First-principles data

[DFT-HSE06] orthorhombic titanium oxide Ti₃O (No. 65): lowest optical phonon at the zone centre (negative if imaginary) = 171.7 cm⁻¹
[r2SCAN+U+rVV10] monoclinic lead iron iodide PbFe₂I₈ (No. 12): sizes of spin moments (with spin-orbit coupling, Fe) = 3.78 μB
[r2SCAN+rVV10] rhombohedral lanthanum nitride La₃N₂ (No. 166): unscreened plasma energy of free electrons = 3.25 eV, least unscreened plasma energy over polarisations = 2.54 eV, lowest plasmon = 11.85 eV, plasmonic quality −ε1/ε2 at 633 nm = 0.09, sunlight absorbed by an opaque piece = 56 %, daylight through a 10 nm film = 63 %
[DFT-r2SCAN] orthorhombic La-Cu-In compound LaCu₂In (No. 51): mean Bader basin volume (La) = 23.7 Å³, mean Bader basin volume (Cu) = 15.6 Å³, mean Bader basin volume (In) = 27.9 Å³
[DFT-HSE06] orthorhombic scandium tungstate (No. 60), native Sc interstitial (remark: further charges may be stable): transition level above valence band (+3/+2) = 3.44 eV, transition level below conduction band (+3/+2) = 2.31 eV, transition level above valence band (+2/+1) = 4.58 eV, transition level below conduction band (+2/+1) = 1.17 eV
[DFT-HSE06] tetragonal Se₃SiY₄ (No. 139), neutral antisite Si on the Se sublattice (site 2 of 2), periodic cell with 32 atoms: density of states within about 0.4 eV of the Fermi level = 0.251 states/eV per atom
[r2SCAN+rVV10 with HSE06 band edges] SrBi₂O₄ (100) with a ferroelectric orthorhombic ZrO₂ (110) overlayer: valence offset (film less substrate) = -0.40 eV, conduction offset (film less substrate) = 1.57 eV
[DFT-HSE06] triclinic C₁₄H₁₂N₄O₅ (No. 2): theoretical band gap = 2.31 eV
[r2SCAN+rVV10] triclinic C₂₄H₃₂Cl₂N₈O₂Pt (No. 2): distance to the next valence band = 0.04 eV
[DFT-r2SCAN] hexagonal La-Au-In compound La₃Au₂In₃ (No. 189): elastic constant (C11) = 86.7 GPa, elastic constant (C12) = 52.6 GPa, elastic constant (C13) = 55.5 GPa, elastic constant (C33) = 78.5 GPa, elastic constant (C44) = 38.0 GPa
[isotropic Eliashberg theory in r2SCAN] Sc6Bi5Te (P-62m): superconducting temperature by isotropic Eliashberg theory = 0.0 K
[DFT-r2SCAN] Pr4C2Cl5 (Immm): resistivity rise at 300 K = 0.37 % per K, resistivity at 77 K = 30 μΩ cm, resistivity of 8nm wire along best of three axes at 300 K = 69 μΩ cm, current weighted mean free path at 300 K = 4.3 nm, Drude lifetime at 300 K = 8.3 fs, electronic thermal conductivity by Wiedemann Franz at 300 K = 4.8 W/(m K)
[DFT-HSE06] trigonal KNaO₃Se (No. 164): theoretical band gap = 5.66 eV
[r2SCAN+rVV10] Ba2Ca2Sb2O (I4/mmm): field gradient Vzz (O) = 0.55 ×10²¹ V/m², field gradient's asymmetry (O) = 0.00, quadrupole coupling size (O) = 0.340 MHz, highest NQR line (O) = 0.102 MHz
[r2SCAN+rVV10] a-Ta₂O₅-Ga₂O₃-SiO₂ (16.5 mol% SiO₂ and 12.8 mol% Ga₂O₃, balance Ta₂O₅) (remark: a learned potential made the glass): density = 6.644 g/cm³, Young's modulus = 88.835 GPa, mean coordination of the cations = 5.303, mean bond length = 1.922 Å, formation energy = -2.894 eV/atom
[DFT-r2SCAN] tetragonal calcium lanthanum platinum germanide CaLaPt₅Ge₂ (No. 123): mean Bader charge (Ca) = 1.48 e, mean Bader charge (La) = 1.62 e, mean Bader charge (Pt) = -0.72 e, mean Bader charge (Ge) = 0.25 e